Simulation summary

1. HfSe1.926O0.074 [P-3m1, no. 164], chemically disordered alloy: HSE06 hybrid DFT (remark: The cell didn't keep the structure that is given, since its atoms moved up to 0.9 Å from their sites, so its values are those of a distorted form) calculated band gap including spin-orbit coupling 1.09 eV, smallest vertical energy gap at the Brillouin-zone points calculated 2.34 eV
2. Hg2Rb [Imma, no. 74]: r2SCAN meta-GGA electronic density of states at the Fermi level N(EF) 0.54 per eV per atom